Simulation summary

We ran r2SCAN on Ba3W2O9 (barium tungsten oxide) (space group R-3c, rhombohedral) and found that its most intense Raman peak is 860 cm-1, its percentage share of the strongest Raman line in the spectrum's area is 32, its absolute Raman scattering efficiency of the strongest line is 260 ×10⁻⁹ per cm per sr, its combined scattering efficiency of all Raman-active modes is 840 ×10⁻⁹ per cm per sr and its average electronic permittivity ε_el is 3.91. We ran r2SCAN+rVV10 and r2SCAN on In2Te3 (indium sesquitelluride) (space group I41md, tetragonal) and found that its most intense Raman peak is 121 cm-1, its percentage share of the strongest Raman line in the spectrum's area is 66, its absolute Raman scattering efficiency of the strongest line is 6900 ×10⁻⁹ per cm per sr, its combined scattering efficiency of all Raman-active modes is 10000 ×10⁻⁹ per cm per sr and its average electronic permittivity ε_el is 6.59. We ran r2SCAN on SrP2 (strontium phosphide) (space group P21/c, monoclinic) and found that its most intense Raman peak is 116 cm-1, its percentage share of the strongest Raman line in the spectrum's area is 16, its absolute Raman scattering efficiency of the strongest line is 1900 ×10⁻⁹ per cm per sr, its combined scattering efficiency of all Raman-active modes is 12000 ×10⁻⁹ per cm per sr and its average electronic permittivity ε_el is 8.49. We ran r2SCAN on LiH2AsO4 (lithium dihydrogen arsenate) (space group Pna21, orthorhombic) and found that its most intense Raman peak is 819 cm-1, its percentage share of the strongest Raman line in the spectrum's area is 13, its absolute Raman scattering efficiency of the strongest line is 48 ×10⁻⁹ per cm per sr, its combined scattering efficiency of all Raman-active modes is 390 ×10⁻⁹ per cm per sr and its average electronic permittivity ε_el is 2.40. When ScGeSbO6 (space group P42nm, tetragonal) is calculated with r2SCAN, the most intense Raman peak is 783 cm-1, the percentage share of the strongest Raman line in the spectrum's area is 20, the absolute Raman scattering efficiency of the strongest line is 56 ×10⁻⁹ per cm per sr, the combined scattering efficiency of all Raman-active modes is 280 ×10⁻⁹ per cm per sr and the average electronic permittivity ε_el is 4.20. We ran r2SCAN on half-Heusler TaRhSn and found that its most intense Raman peak is 162 cm-1, its percentage share of the strongest Raman line in the spectrum's area is 95, its absolute Raman scattering efficiency of the strongest line is 12000 ×10⁻⁹ per cm per sr, its combined scattering efficiency of all Raman-active modes is 13000 ×10⁻⁹ per cm per sr and its average electronic permittivity ε_el is 18.32. When BaTb2PdO5 (barium terbium palladium oxide) (space group P4/mbm, tetragonal) is calculated with r2SCAN, the most intense Raman peak is 700 cm-1, the percentage share of the strongest Raman line in the spectrum's area is 41, the absolute Raman scattering efficiency of the strongest line is 290 ×10⁻⁹ per cm per sr, the combined scattering efficiency of all Raman-active modes is 700 ×10⁻⁹ per cm per sr and the average electronic permittivity ε_el is 5.12. When CaBi2SnO6 (calcium bismuth tin oxide) (space group R3, rhombohedral) is calculated with r2SCAN, the most intense Raman peak is 73 cm-1, the percentage share of the strongest Raman line in the spectrum's area is 33, the absolute Raman scattering efficiency of the strongest line is 990 ×10⁻⁹ per cm per sr, the combined scattering efficiency of all Raman-active modes is 3000 ×10⁻⁹ per cm per sr and the average electronic permittivity ε_el is 5.04.